Simulation summary

When NiCuBi (No. 129) is calculated with r²SCAN, the calculated electronic band gap is 0.0 eV.

When Y3CuSnSe7 (No. 173) is calculated with HSE06, the calculated electronic band gap is 2.0 eV.